LaMg(100) [Pm-3m]/MgSiN2(100) [Pna2_1] / r2SCAN+rVV10 (remark: this method failed a lab check: work of separation) / work of separation W_sep 2.03 J m⁻²
rhombohedral ScTmO3 (01-12) surface in R-3 / r²SCAN / E_surf 1.32 J m⁻²
monoclinic InGaZnO4 (indium gallium zinc oxide) in P2/m, V_Zn–Mg_Zn, chemically ordered alloy / HSE06 (remark: the host may rearrange around Mg_Zn–v_Zn(+1); a lower state of Mg_Zn–v_Zn(+1) may be missing; the host may rearrange around v_Zn(+1); a lower state of v_Zn(+1) may be missing) / pair binding energy for p-type limit, EF = Ev (energy cost of separating the pair) 0.06 eV
cubic WTi in Pm-3m / r²SCAN / N(E) within ~0.4 eV of EF 1.484 states/eV per atom
orthorhombic CuPtCa (211) surface in Imma / PBEsol / E_surf 1.27 J m⁻²
tetragonal In4Sr9H in I4/m / r2SCAN+rVV10 / magnetic moment 0.00 μ_B/atom
orthorhombic InMnLaSe3 in Cmcm / r²SCAN / molecular-field ordering temperature 164 K / Weiss constant θ -229 K / energy width of the spin-wave spectrum 20 meV / maximum spin wave speed c_max 13 km/s
monoclinic GaAu2 in P2_1/m / r²SCAN / 5d-projected electron count per Au site in the occupied bands 9.6 / DOS-weighted average of E − EF over occupied Au 5d states -4.81 eV / 4s-projected electron count per Ga site in the occupied bands 1.4 / DOS-weighted average of E − EF over occupied Ga 4s states -6.56 eV / 4p-projected electron count per Ga site in the occupied bands 2.2 / DOS-weighted average of E − EF over occupied Ga 4p states -4.14 eV
orthorhombic MnCd2MgTe4 in Pmm2 / r²SCAN / AFM–PM transition temperature TN 38 K / molecular-field ordering temperature 97 K / Weiss constant θ -101 K / energy width of the spin-wave spectrum 10 meV / maximum spin wave speed c_max 6.9 km/s / minimum spin-wave velocity 2.5 km/s
trigonal BaAt2 in P-3m1 / mBJ+SOC / calculated band gap 3.36 eV
monoclinic PuNiSrO6 in C2/c / HSE06 / calculated minimum direct band gap 2.41 eV
tetragonal Pt5TiMg4 (110) surface in P4/mmm, 8.3-Å-thick slab / r²SCAN / E_surf 1.56 J m⁻²